Computed values

Calculations on CsInCl3 in I4/m with DFT-PBE (remark: it relaxed far from the starting structure) yield a conventional cell volume (100 atoms) of 3449 Å³.
Calculations on ZnY2GeN4 in I-42m with hybrid DFT (HSE06) yield a unit cell volume of 235.4 Å³, a number of formula units Z of 2 and a volume per atom of 14.71 Å³.
With DFT (r2SCAN), we obtain for Zr36Au17C18S in P-6m2 a volume of the unit cell (72 atoms) of 1220 Å³ and a volume per atom of 16.94 Å³.
Calculations on Ca2SSe in R-3m with PET-OMAD-S (machine-learned potential) yield a volume of the unit cell (hexagonal axes, 12 atoms) of 284.8 Å³ and a volume per atom of 23.74 Å³.
Calculations on La2ThN3 in P-3m1 with DFT-PBE yield a volume of the conventional unit cell of 109.4 Å³, a number of formula units Z of 1 and a volume per atom of 18.23 Å³.
Calculations on BeHgZn2S4 in I-42m with DFT (r2SCAN) yield a cell volume V (Z = 2) of 310.3 Å³.
Calculations on Ga3BO6 in Pnma with r2SCAN+rVV10 yield a unit-cell volume (40 atoms) of 364.4 Å³.
Calculations on Bi2CdO6 in P-31m with DFT (r2SCAN) yield a cell volume of 127.1 Å³ and a number of formula units Z of 1.
Calculations on Pb5C4Ge in R3m with DFT (LDA) yield a conventional cell volume (hexagonal axes, 30 atoms) of 591.8 Å³ and a volume per atom of 19.73 Å³.
Calculations on In2PSb in R3m with SevenNet-l3i5 (machine-learned potential) yield a unit cell volume (hexagonal axes) of 379.3 Å³ and a number of formula units Z of 3.
With DFT (r2SCAN), we obtain for Ta11GaSi24 in C2 a cell volume V of 1040 Å³ and a number of formula units Z of 2.
Calculations on zinc-blende AlAs with GFN1-xTB (tight binding) yield a volume of the unit cell of 173.6 Å³ and a number of atoms in the cell of 8.
Calculations on MgSc2ZrN4 in I-42m with mBEEF yield a unit cell volume (Z = 2) of 231.0 Å³ and a volume per atom of 14.44 Å³.
With DFT-PBEsol, we obtain for In4N2PSb in P3m1 a unit-cell volume of 173.6 Å³ and a number of atoms in the cell of 8.
With DFT (r2SCAN), we obtain for Mo4InAlC2 in P-6m2 a cell volume (8 atoms) of 111.0 Å³.
Calculations on Sr(SH)I in Pnma with HSE06+D3 yield a unit cell volume of 397.1 Å³ and a number of atoms in the cell of 16.